Within HISS, NiPt2B3 (C2/m) is found to have a unit-cell volume (24 atoms) of 250.2 Å³.